Computed values

r2SCAN meta-GGA gives La₂YPt₂AgIn₃ (space group Amm2, no. 38) a reflectance at 450 nm of 48 %, a reflectance at 550 nm of 51 %, a reflectance at 633 nm of 56 % and a reflectance at 650 nm of 59 %.